Simulation summary

r2SCAN run on Ba2SrCu3O6 [C2/m] finished: total spin moment = 0.00 μB per formula unit
r2SCAN run on IrMg₂ [I4/mmm] finished: total spin moment = 0.00 μB per formula unit
r2SCAN run on Sn₃Li₄S₈ [R3̄m] finished: total spin moment = 0.00 μB per formula unit
rSCAN run on MnPt₆Cr [P4/mmm] (remark: other calculations of this phase find no net moment) finished: total spin moment = 7.39 μB per formula unit
r2SCAN run on MoSi2-type Al₂Fe [I4/mmm] finished: total spin moment = 0.00 μB per formula unit
r2SCAN+U run on Fe₂Li₅Si₂O₉ [C2/m] finished: total spin moment = 0.00 μB per formula unit
r2SCAN run on SnHfOs₂ [Fm3̄m] finished: total spin moment = 0.00 μB per formula unit
r2SCAN run on CeZrSi2 [P21/m] finished: total spin moment = 0.00 μB per formula unit
PBE run on AcCs₃I₆ [P2₁/c] finished: total spin moment = 0.00 μB per formula unit
r2SCAN+rVV10 run on lanthanum oxyhydride [P4/nmm] finished: total spin moment = 0.00 μB per formula unit
PBE+U run on FeScO₃ [P4mm] (remark: not the ground state) finished: total spin moment = 5.0 μB per formula unit
PBEsol run on InNi₂Er₅ [I4/mcm] (remark: 4f moments left out) finished: total spin moment = 0.00 μB per formula unit
r2SCAN+rVV10 run on RuAg₂Br₄F₂ [C2/m] finished: total spin moment = 0.00 μB per formula unit
r2SCAN+U run on Na2FeF5 [C2/c] finished: total spin moment = 0.00 μB per formula unit
r2SCAN run on L10 PtNi finished: total spin moment = 1.23 μB per formula unit
PBE+U run on RbFe2F5 [Imma] finished: total spin moment = 0.00 μB per formula unit
PBE run on CsCaBi [P4/nmm] finished: total spin moment = 0.00 μB per formula unit
WC run on PtPd₂MnO₆ [Cmmm] (remark: another spin order may be lower) finished: total spin moment = 4.34 μB per formula unit
r2SCAN run on Ga₃InNi₄Y₂ [P4̄m2] finished: total spin moment = 0.00 μB per formula unit
SCAN run on AgCo₂Rh [P3m1] (remark: another spin order may be lower) finished: total spin moment = 4.22 μB per formula unit
HSE06 run on Au₂USi₂ [P4/nmm] (remark: not the ground state) finished: total spin moment = 3.00 μB per formula unit
r2SCAN run on Ga₄RuCo₂Y [R3̄m] finished: total spin moment = 0.00 μB per formula unit
r2SCAN run on chalcopyrite CuAlSe2 [I-42d] finished: total spin moment = 0.00 μB per formula unit
r2SCAN run on Au₅Cr₃ [Cmmm] (remark: not the ground state) finished: total spin moment = 12.90 μB per formula unit
r2SCAN run on Rh₂Rb₃O₄ [Cmcm] finished: total spin moment = 0.00 μB per formula unit
PBEsol run on TiMoHfO₆ [P3m1] (remark: another spin order may be lower) finished: total spin moment = 1.96 μB per formula unit
PBE run on ScGaF6 [R-3] finished: total spin moment = 0.00 μB per formula unit
r2SCAN run on Cs2Cd6As5 [I4/mmm] finished: total spin moment = 0.00 μB per formula unit
r2SCAN run on MgMn3Pt12 [P4/mmm] finished: total spin moment = 13.51 μB per formula unit
r2SCAN+rVV10 run on VTlCl₆ [C2/c] finished: total spin moment = 0.00 μB per formula unit
HSE06 run on calcium nitride fluoride [R3̄m] finished: total spin moment = 0.00 μB per formula unit
r2SCAN run on Ni₂SrSi [Pmmn] finished: total spin moment = 0.00 μB per formula unit